DFT results

Formula, Symmetry, Functional, Unit cell volume (Z = 2) [Å³], Volume per atom [Å³]
V4LiO10, C2/m, DFT-r2SCAN, 381.0, 12.70